Calculated properties

Crystal & Space group & Case & Method & Remark & Result \\
\hline
C$_{15}$H$_{19}$BBr$_{2}$Fe & P-1 & - & r2SCAN+rVV10 & - & ΔH$_{f}$ -0.12 eV per atom \\
La2TiO5 & Pnma & O vacancy, site 4c at 0.26 0.25 0.38 & r2SCAN with HSE06 band edges & further charges may be stable & zero-phonon line for hole capture in charge state +1 4.04 eV; Franck–Condon shift for hole capture at charge +1 1.22 eV; avg. phonon energy (h⁺ capture at q = +1) 55 meV; lower bound on the electron–phonon coupling strength (Huang–Rhys S) for hole capture at defect charge +1 22.1; classical NMP hole-capture barrier (initial charge state +1) 1.63 eV; free-to-bound emission peak (radiative hole capture, initial q = +1) 2.82 eV \\
As1 Au1 Sc4 Se2 & P2/m & - & DFT-r2SCAN & - & principal EFG component V$_{zz}$ at the As site -0.97 ×10²¹ V/m²; quadrupole asymmetry parameter for arsenic 0.78; magnitude of e²qQ/h at the As site 7.29 MHz; highest zero-field quadrupole resonance frequency of the As nuclei 4.00 MHz \\
Al2 Co3 Fe1(1 1 0) & P4/mmm & - & r2SCAN+rVV10 & - & specific surface energy 2.65 J/m^2 \\
ordered Ge$_{0.3125}$Si$_{0.6875}$(1 0 0) & Cm & top layer Ge$_{2}$Si$_{2}$, then GeSi$_{3}$ and Ge$_{2}$Si$_{2}$, from the bulk band edges & DFT-HSE06 & - & E$_{vac}$ − E$_{CBM}$ 4.05 eV \\
Mg2SnGeP4 & I-4 & (110) surface & DFT-r2SCAN & - & specific surface energy 0.81 J/m^2 \\
Ba1 Cu1 Se3 Y1 & Cmcm & - & r2SCAN+rVV10 & - & principal EFG component V$_{zz}$ at the Cu site -1.00 ×10²¹ V/m²; quadrupole asymmetry parameter for copper 0.67; magnitude of e²qQ/h at the Cu site 5.33 MHz; highest zero-field quadrupole resonance frequency of the Cu nuclei 2.86 MHz \\
Mo1 S4 Se2 W2 & P3m1 & - & r2SCAN+rVV10 & - & closest W–S contact distance 2.42 Å; closest Mo–Se contact distance 2.51 Å \\